Computed values

Hf2WO6 [Cmmm]
functional: DFT-r2SCAN
remark: the magnetic order is undecided
net magnetization: 0.1 μB per atom

Ba2Mn2SnAs4 [Ibam]
functional: DFT-r2SCAN
maximum magnetic moment on an individual atom: 3.97 μB
saturation magnetization: 0.00 T
magnetic energy difference ΔE = E_other − EFM (lowest-energy other order): -275 meV per magnetic atom

Os4SrSb12 [Im-3]
functional: PBEsol, quasi-harmonic to first order
average linear thermal expansion coefficient from 300 to 1000 K calculated with PBEsol: 8.5 10⁻⁶/K
average linear thermal expansion coefficient at room temperature (PBEsol): 8.1 10⁻⁶/K
GGA-PBEsol mean Grüneisen coefficient at room temperature: 1.53
isochoric thermal pressure coefficient at room temperature calculated with the PBEsol functional: 2.59 MPa/K

TaKSeF4 [Cmc21]
functional: r2SCAN+rVV10
volume: 19 Å³ per atom

SnSi3C4 [P3m1], (11-20) surface, 6.4 Å film
functional: DFT-PBE
surface electron affinity (EA): 4.5 eV

B2 InPd
functional: DFT-PBE
volume: 18 Å³ per atom

SnCs2As2 [Ibam]
functional: DFT-HSE06
calculated direct band gap: 2.00 eV

TiTaO4 [C2/m]
functional: r2SCAN+rVV10
calculated density: 7.24 g cm⁻³
E_compound − E_competing phases: -12 meV per atom
atomisation energy per atom: 7.30 eV/atom
D(EF): 0.23 per eV per atom

TiNa4Se4 [Pnma]
functional: an independent-particle absorption spectrum (r2SCAN+rVV10, shifted to HSE06's gap)
refractive-index anisotropy at 589 nm: 0.054
refractive index at 589 nm: 2.36
calculated absorption onset offset E_onset − Eg: 0.06 eV

Ag2HgGeSe4 [Pmn21]
functional: r2SCAN+rVV10
formation energy per atom: -0.2 eV/atom

Pd2RaP2 [P4/mmm]
functional: DFT-r2SCAN
calculated density: 7.60 g cm⁻³
E_compound − E_competing phases: -7 meV per atom
atomisation energy per atom: 4.13 eV/atom
D(EF): 0.21 per eV per atom

Sb2Se2Te, two-dimensional structure, -0.8% biaxial strain in its plane
functional: HSE06@PBE
calculated bandgap: 1.1 eV